{"formula": "Sb₄S₃SeTe₂", "sg": "R3m, No. 160", "xc": "PET-MAD-S 1.6+D3(BJ) (machine-learned potential)", "stiffness matrix element C44 [GPa]": 22.74, "polycrystalline Poisson's ratio ν (Hill average)": 0.265}
{"formula": "Rb₂Ag₂SeTe", "sg": "P6̄m2, No. 187", "xc": "PBEsol", "stiffness matrix element C44 [GPa]": 12.36, "polycrystalline Poisson's ratio ν (Hill average)": 0.272, "isotropic aggregate V_P [km/s]": 3.071, "polycrystalline transverse sound velocity [km/s]": 1.718, "Debye temperature Θ_D from the average sound velocity [K]": 181.1}
{"formula": "GaAl3AsSb3", "sg": "P3m1", "xc": "PET-OMAD-S (machine-learned potential)", "stiffness matrix element C44 [GPa]": 24.73, "polycrystalline Poisson's ratio ν (Hill average)": 0.274, "theoretical Vickers hardness (H_v, empirical model) [GPa]": 4.259, "isotropic aggregate V_P [km/s]": 4.508, "polycrystalline transverse sound velocity [km/s]": 2.516, "Debye temperature Θ_D from the average sound velocity [K]": 276.2}
{"formula": "intermetallic Au₈Ag", "sg": "I4/mmm, No. 139", "xc": "SevenNet-l3i5 (machine-learned potential)", "stiffness matrix element C44 [GPa]": 12.70, "polycrystalline Poisson's ratio ν (Hill average)": 0.455, "isotropic aggregate V_P [km/s]": 2.921, "polycrystalline transverse sound velocity [km/s]": 0.840, "Debye temperature Θ_D from the average sound velocity [K]": 108.6}
{"formula": "VTaCN", "sg": "P31m, No. 157", "xc": "PET-OMat-S (machine-learned potential)", "stiffness matrix element C44 [GPa]": 147.7, "polycrystalline Poisson's ratio ν (Hill average)": 0.273, "isotropic aggregate V_P [km/s]": 6.875, "polycrystalline transverse sound velocity [km/s]": 3.841, "Debye temperature Θ_D from the average sound velocity [K]": 576.8}